First-principles data

[DFT (r2SCAN)] Ca2TaWN5 (Cmc21, #36), 300 K: phonon frequency at 50% of cumulative κ_lat (grain size 100 nm) = 89 cm-1, phonon frequency at 90% of cumulative κ_lat (grain size 100 nm) = 240 cm-1